Calculated properties

Crystal & Symmetry & Case & Functional & Remark & Result \\
\hline
Sc2Sb2Se3Te3 & Pm & at 4 GPa & HSE06+D3 & - & atomic volume 25.4 Å^3/atom \\
SrRuAsF & P4/nmm & - & r²SCAN & - & width of the hyperbolic region 0.26 eV; average interband ε₂ between 800 and 2500 nm 4.0 \\
Sc1.8Y0.2Si2O7 & C2/m & statistically disordered mixed crystal & HSE & The cell didn't keep the structure that is given, since the atoms of one kind of site moved 0.09 Å together, so its values are those of a distorted form & calculated band gap with SOC 6.39 eV; calculated lowest direct bandgap 6.60 eV \\
Mo2O3 (dimolybdenum trioxide) & R-3c & (11-20) surface plane, slab thickness = 9.3 Å & r²SCAN & - & mean density of states in a window of roughly ±0.2 eV centred on E_F 0.252 states/eV per atom \\
U3N5 & P63/mmc & - & r²SCAN & - & net magnetic moment μ 0.38 μB per atom \\
Ta4AuC2S & P-6m2 & - & r²SCAN & - & 5d-projected local density of states at the Fermi level per eV per tantalum atom 0.42; 5d-projected local density of states at the Fermi level per eV per gold atom 0.11; 2p-projected local density of states at the Fermi level per eV per carbon atom 0.060; 3p-projected local density of states at the Fermi level per eV per sulfur atom 0.093 \\
Ta2IrS6 & C2/m & - & r2SCAN+rVV10 & - & principal component of the electric field gradient at the tantalum site -9.13 ×10²¹ V/m²; quadrupole asymmetry parameter for tantalum 0.49; abs(C_Q) for Ta 700 MHz; Ta NQR frequency ν_NQR (highest line) 146 MHz \\
Ca3Ir7B2 & R-3m & - & r²SCAN & - & width of the hyperbolic region 0.00 eV; average interband ε₂ between 800 and 2500 nm 65 \\